{"formula": "LaY2Pt", "sg": "Pnma", "xc": "r²SCAN", "mean Bader basin volume (La) [Å³]": 29.9, "mean Bader basin volume (Y) [Å³]": 25.1, "mean Bader basin volume (Pt) [Å³]": 38.8}
{"formula": "Fr2MoI6", "sg": "Fm-3m", "xc": "r2SCAN+U+rVV10", "mean Bader basin volume (Fr) [Å³]": 42.4, "mean Bader basin volume (Mo) [Å³]": 16.8, "mean Bader basin volume (I) [Å³]": 46.5}
{"formula": "Pr2TeS2", "sg": "P-3m1", "xc": "r2SCAN+rVV10", "mean Bader basin volume (Pr) [Å³]": 20.9, "mean Bader basin volume (Te) [Å³]": 45.0, "mean Bader basin volume (S) [Å³]": 30.2}
{"formula": "YNiAl6", "sg": "P4/mmm", "xc": "r²SCAN", "mean Bader basin volume (Y) [Å³]": 17.1, "mean Bader basin volume (Ni) [Å³]": 29.1, "mean Bader basin volume (Al) [Å³]": 15.4}
{"formula": "C6H7BrO4", "sg": "P21", "xc": "r2SCAN+rVV10", "mean Bader basin volume (C) [Å³]": 6.8, "mean Bader basin volume (H) [Å³]": 6.3, "mean Bader basin volume (O) [Å³]": 15.2, "mean Bader basin volume (Br) [Å³]": 35.9}
{"formula": "MnFe3Al2", "sg": "Cmmm", "xc": "r²SCAN", "mean Bader basin volume (Mn) [Å³]": 13.4, "mean Bader basin volume (Fe) [Å³]": 14.8, "mean Bader basin volume (Al) [Å³]": 9.2}
{"formula": "La2Ni3Ga", "sg": "Fmmm", "xc": "r²SCAN", "mean Bader basin volume (La) [Å³]": 22.3, "mean Bader basin volume (Ni) [Å³]": 18.8, "mean Bader basin volume (Ga) [Å³]": 19.9}
{"formula": "Ca4AgGa", "sg": "C2/c", "xc": "r²SCAN", "mean Bader basin volume (Ca) [Å³]": 20.0, "mean Bader basin volume (Ag) [Å³]": 49.5, "mean Bader basin volume (Ga) [Å³]": 61.6}
{"formula": "Fe6IrSi", "sg": "P4/mmm", "xc": "r²SCAN", "mean Bader basin volume (Fe) [Å³]": 10.8, "mean Bader basin volume (Ir) [Å³]": 18.2, "mean Bader basin volume (Si) [Å³]": 13.9}
{"formula": "CaY4Cu5", "sg": "P4/mmm", "xc": "r²SCAN", "mean Bader basin volume (Ca) [Å³]": 15.1, "mean Bader basin volume (Y) [Å³]": 16.7, "mean Bader basin volume (Cu) [Å³]": 25.7}
{"formula": "KBa2CoO4", "sg": "I4/mmm", "xc": "r2SCAN+U", "mean Bader basin volume (K) [Å³]": 17.5, "mean Bader basin volume (Ba) [Å³]": 23.5, "mean Bader basin volume (Co) [Å³]": 12.4, "mean Bader basin volume (O) [Å³]": 14.8}
{"formula": "La2Pt3Al4Si2", "sg": "Cmmm", "xc": "r²SCAN", "mean Bader basin volume (La) [Å³]": 21.2, "mean Bader basin volume (Pt) [Å³]": 33.8, "mean Bader basin volume (Al) [Å³]": 7.3, "mean Bader basin volume (Si) [Å³]": 20.7}
{"formula": "YbTiSbO6", "sg": "P312", "xc": "r²SCAN", "mean Bader basin volume (Yb) [Å³]": 12.7, "mean Bader basin volume (Ti) [Å³]": 6.8, "mean Bader basin volume (Sb) [Å³]": 8.8, "mean Bader basin volume (O) [Å³]": 13.6}
{"formula": "CaLaZn10", "sg": "Pmmm", "xc": "r²SCAN", "mean Bader basin volume (Ca) [Å³]": 14.3, "mean Bader basin volume (La) [Å³]": 22.6, "mean Bader basin volume (Zn) [Å³]": 17.3}
{"formula": "Tl2CoF6", "sg": "C2/m", "xc": "r2SCAN+U", "mean Bader basin volume (Tl) [Å³]": 21.4, "mean Bader basin volume (Co) [Å³]": 7.2, "mean Bader basin volume (F) [Å³]": 12.6}
{"formula": "TaCrB3", "sg": "Cmcm", "xc": "r²SCAN", "mean Bader basin volume (Ta) [Å³]": 11.0, "mean Bader basin volume (Cr) [Å³]": 9.3, "mean Bader basin volume (B) [Å³]": 8.2}
{"formula": "YZrTe3", "sg": "C2/m", "xc": "r2SCAN+rVV10", "mean Bader basin volume (Y) [Å³]": 16.2, "mean Bader basin volume (Zr) [Å³]": 15.8, "mean Bader basin volume (Te) [Å³]": 40.8}
{"formula": "Ba2MnSbSe5", "sg": "Cmc21", "xc": "r2SCAN+rVV10", "mean Bader basin volume (Ba) [Å³]": 26.6, "mean Bader basin volume (Mn) [Å³]": 14.0, "mean Bader basin volume (Sb) [Å³]": 23.1, "mean Bader basin volume (Se) [Å³]": 34.2}
{"formula": "CaCrCoP2", "sg": "I-4m2", "xc": "r²SCAN", "mean Bader basin volume (Ca) [Å³]": 13.2, "mean Bader basin volume (Cr) [Å³]": 10.9, "mean Bader basin volume (Co) [Å³]": 12.7, "mean Bader basin volume (P) [Å³]": 21.4}
{"formula": "CaPt4Tl", "sg": "F-43m", "xc": "r²SCAN", "mean Bader basin volume (Ca) [Å³]": 12.4, "mean Bader basin volume (Pt) [Å³]": 19.6, "mean Bader basin volume (Tl) [Å³]": 20.7}
{"formula": "niobium ditelluride", "sg": "R3m", "xc": "r2SCAN+rVV10", "mean Bader basin volume (Nb) [Å³]": 16.0, "mean Bader basin volume (Te) [Å³]": 33.4}
{"formula": "RbZnBe3F9", "sg": "P-6c2", "xc": "r²SCAN", "mean Bader basin volume (Rb) [Å³]": 26.5, "mean Bader basin volume (Zn) [Å³]": 8.4, "mean Bader basin volume (Be) [Å³]": 1.3, "mean Bader basin volume (F) [Å³]": 15.5}
{"formula": "La6CuZn5", "sg": "Immm", "xc": "r²SCAN", "mean Bader basin volume (La) [Å³]": 25.5, "mean Bader basin volume (Cu) [Å³]": 26.0, "mean Bader basin volume (Zn) [Å³]": 26.8}
{"formula": "La3BiN", "sg": "Pm-3m", "xc": "r2SCAN+rVV10", "mean Bader basin volume (La) [Å³]": 24.5, "mean Bader basin volume (Bi) [Å³]": 44.0, "mean Bader basin volume (N) [Å³]": 14.6}